DFT (r2SCAN) run on MnC3S in C2/m, #12 finished: net magnetization = 0.00 μB/atom
DFT-PBE run on stannite CdCu2GeS4 finished: net magnetization = 0.00 μB/atom
r²SCAN+rVV10 run on RuBr2Cl2 in Cmmm, #65 finished: net magnetization = 0.00 μB/atom
r²SCAN+rVV10 run on delta-YH2 in Fm-3m finished: net magnetization = 0.00 μB/atom
r²SCAN+rVV10 run on K2Ag2SnSe4 in C222 finished: net magnetization = 0.00 μB/atom
DFT-PBE run on ThPtBi in F-43m finished: net magnetization = 0.00 μB/atom
r²SCAN+rVV10 run on CaRa2I6 in P-62m, #189 finished: net magnetization = 0.00 μB/atom
DFT (r2SCAN) run on Ga6Fe4Mn2Nb in Immm, #71 finished: net magnetization = 1.00 μB/atom
DFT (r2SCAN) run on SiAs2O5 in I-4, #82 finished: net magnetization = 0.00 μB/atom
DFT-PBE run on GaPd2 in Pnma, #62 finished: net magnetization = 0.00 μB/atom
hybrid DFT (HSE06) run on chalcopyrite MgSiP2 in I-42d, #122 finished: net magnetization = 0.00 μB/atom
r²SCAN+rVV10 run on MgCl2·H2O in Pnma finished: net magnetization = 0.00 μB/atom
DFT (r2SCAN) run on Mn2CaSrO6 in Pmn2_1, #31 finished: net magnetization = 0.00 μB/atom
DFT (r2SCAN) run on InAgEu in Imm2, #44 finished: net magnetization = 0.00 μB/atom
r²SCAN+rVV10 run on PdCl3 in Immm, #71 finished: net magnetization = 0.03 μB/atom
r²SCAN+D4 run on HgCuSeCl in Pbam, #55 finished: net magnetization = 0.00 μB/atom